Calculated properties

Calculations on the (1 0 3) Ca3Pd2Ag surface in P4/mmm (outermost layer Ca3Pd2Ag, subsurface Ca3Pd2Ag) with r2SCAN meta-GGA yield a surface energy σ of 0.7 J m-2.
With r2SCAN+U, we obtain for K2U3WO12 in P-1 a m*_DOS (electrons) of 32 m0, an effective density of states for electrons at room temperature of 4.5e+21 cm^-3, a separation between the lowest conduction band and the next one of the same spin of 0.13 eV, an energy distance to the bottom of the conduction band of opposite spin of 0.00 eV, a m_h* (DOS) of 25 m0 and an effective valence band density of states (300 K) of 3e+21 cm^-3.
With r2SCAN meta-GGA, we obtain for Ti4AuGaN2 in P-6m2 a Ti 3d contribution to N(E_F) in states per eV per Ti atom of 0.86, an Au 5d contribution to N(E_F) in states per eV per Au atom of 0.16, a Ga 4s contribution to N(E_F) in states per eV per Ga atom of 0.009, a Ga 4p contribution to N(E_F) in states per eV per Ga atom of 0.14 and a N 2p contribution to N(E_F) in states per eV per N atom of 0.037.
Calculations on the Zr3Si2/Si (111) metal-semiconductor junction, with interfacial Sn with r2SCAN meta-GGA yield an interface energy of 0.81 J m-2.
Calculations on Zr5In in Cmmm with vdW-DF3-opt2 (remark: doubtful: it includes the strain energy of another functional's geometry) yield a formation enthalpy of -0.2 eV/atom.
Calculations on Mn2NbGa in Fm-3m with r2SCAN+rVV10 yield a mean atomic volume of 15 Å^3/atom.
Calculations on K2HfBr6 in Fm-3m with r2SCAN+rVV10 shifted to the HSE06 gap yield a lowest photon energy with direct absorption coefficient α_dir ≥ 10 μm⁻¹ of 4.57 eV, an α_direct at λ = 589 nm of 0.00 per μm and a limiting efficiency of a 0.5-micrometre-thick solar cell based on the direct absorption spectrum of 0.0 %.
Calculations on VWRhIr in I-4m2 with r2SCAN meta-GGA yield a V 3d PDOS per atom integrated over occupied states of 3.8, an E_F-referenced center of mass of the occupied V 3d partial DOS of -1.93 eV, a W 5d PDOS per atom integrated over occupied states of 4.9, an E_F-referenced center of mass of the occupied W 5d partial DOS of -3.05 eV, a Rh 4d PDOS per atom integrated over occupied states of 8.2 and an E_F-referenced center of mass of the occupied Rh 4d partial DOS of -3.27 eV.
Calculations on HoNiSb in F-43m with r2SCAN shifted to the HSE06 gap yield an α_direct at λ = 589 nm of 46 per μm and a limiting efficiency of a 0.5-micrometre-thick solar cell based on the direct absorption spectrum of 4.2 %.
Calculations on Cr5Se6S2 in P-3m1 with r2SCAN + SOC yield a local orbital moment on S for spin quantisation along the c axis of 0.005 μ_B and a S orbital moment for magnetization along the a axis of 0.003 μ_B.
With HSE06 hybrid DFT, we obtain for Mn3Cr3Nb2O16 in P1 a maximum magnitude of the atomic-sphere moment μ(Mn) of 2.72 μ_B, a maximum magnitude of the atomic-sphere moment μ(Cr) of 2.42 μ_B and a maximum magnitude of the atomic-sphere moment μ(O) of 0.10 μ_B.
Calculations on CB electrons in Rb2Al2Sb2O7 in P-3m1 with r2SCAN + SOC yield a thermopower S with 1e+18 carriers/cm³ at 900 K of -669 μV/K, a thermopower S with 1e+19 carriers/cm³ at 900 K of -471 μV/K, a thermopower S with 1e+20 carriers/cm³ at 900 K of -276 μV/K and a thermopower S with 1e+21 carriers/cm³ at 900 K of -102 μV/K.
With r2SCAN meta-GGA, we obtain for LaAc2NpO8 in P2/m a mean atomic volume of 16 Å^3/atom.
With r2SCAN+rVV10, we obtain for tetragonal AgAlSe2 (101)/tetragonal CdSnP2 (101) a separation work of 0.88 J m-2, a distance between the closest film and substrate atoms of 2.39 angstrom and an interface dipole potential step of 0.70 eV.
Calculations on PtGaSi in P4/nmm with r2SCAN meta-GGA yield a mean atomic volume of 17 Å^3/atom.
With r2SCAN shifted to the HSE06 gap, we obtain for SrAl2H8 in C2/m a static refractive index n(0) of 1.79, a high-frequency relative permittivity of 3.21, a n at 589 nm of 1.83, an optical anisotropy Δn in the long-wavelength limit of 0.030, a birefringence at a wavelength of 589 nm of 0.032 and an Abbe number (ν_d) of 27.
With r2SCAN+rVV10, we obtain for Na4Ba3As4 in Immm a calculated band gap E_g of 0.2 eV.
With r2SCAN meta-GGA, we obtain for Mn3Pt in P63/mmc a magnitude of the Mn quadrupole coupling constant of 12.5 MHz and a highest pure quadrupole resonance frequency of manganese of 3.51 MHz.
Calculations on PbGe4O9 in C2 with HSE06 hybrid DFT yield a calculated band gap E_g of 5.3 eV.
With r2SCANh, we obtain for Sr2Si(CN2)4 in I-42m an ε_s of 9.
With DFT (PBEsol), we obtain for Mg3CdSSeTe2 in Cm (at a pressure of 1 GPa) an ε_s of 8.
With MN15-L, we obtain for Rb2PdTe2 in Immm a calculated min. direct gap of 1.429 eV.
With the Boltzmann equation for a metal (on r2SCAN's electron-phonon coupling, with PBEsol's spin-orbit correction), we obtain for Hf4SiB7 in P-6m2 (spin-orbit: if heavy) a phonon-limited electrical resistivity at room temperature of 7.84 μΩ cm, a phonon-limited resistivity at room temperature along the most conductive direction (r2SCAN, with any spin-orbit correction) of 7.64 μΩ cm, a maximum-to-minimum directional resistivity ratio from r2SCAN with any spin-orbit coupling correction of 1.08, a conduction-electron mean free path at room temperature calculated with r2SCAN plus any correction for spin-orbit interaction of 16.8 nm, a τ_Drude (300 K, r2SCAN, SOC-corrected where applicable) of 17.1 fs and a r2SCAN resistivity of a square wire of width 8 nm at room temperature, including any spin-orbit correction of 22.7 μΩ cm.
Calculations on HfSnS4 in P-3m1 with DFT-LDA yield an average electron effective mass of 0.52 m0.
Calculations on p-type conduction in Ba3ZnPtO6 in R-3c with HSE06 + SOC yield a thermopower S with 1e+18 carriers/cm³ at room temperature of 722 μV/K, a thermopower S with 1e+19 carriers/cm³ at room temperature of 524 μV/K, a thermopower S with 1e+20 carriers/cm³ at room temperature of 325 μV/K and a thermopower S with 1e+21 carriers/cm³ at room temperature of 124 μV/K.
Calculations on La2CoAuN in P4/mmm with r2SCAN meta-GGA (remark: metallic, and in good metals electrons carry most of the heat) yield a ratio of bulk to shear moduli (K/G) of 2.41, a longitudinal wave speed c_L of 4.21 km/s, a sound velocity v_T (shear mode) of 2.18 km/s, an average elastic wave velocity v_m of 2.44 km/s, a θ_Debye of 265 K and a minimal lattice thermal conductivity (k_min) of 0.64 W/mK.
With r2SCAN meta-GGA, we obtain for HoCuPb in P63/mmc a formation enthalpy of -0.4 eV/atom.
With r2SCAN+U, we obtain for Nd2CoPtO6 in P21/c a K_0 of 180 GPa.
With r2SCAN meta-GGA, we obtain for the PdSn4/CdZnTe2 (110) metal-semiconductor junction an interface energy of 0.48 J m-2.
With r2SCAN+rVV10, we obtain for PtSn2Bi2Se2 in C2/m a shear modulus of elasticity of 14.6 GPa, a tensile modulus of 38.5 GPa, a Poisson's ratio (μ) of 0.32, a density of 8.85 g/cm^3, a hydrostatic bulk modulus of 33.8 GPa and a universal anisotropy index A^U of 2.3.
With r2SCAN meta-GGA, we obtain for Cu2SiSe3 in Cc a density of 5.25 g/cm^3, a ΔE vs. competing phases of 19 meV atom⁻¹ and a cohesive energy of the solid of 3.69 eV/atom. Experimentally, it has a density of 5.15 g/cm³ (β, monoclinic).
Calculations on AgCu2SbS4 in I-42m with HSE06 hybrid DFT yield a magnetization M of 0.0 μ_B/atom.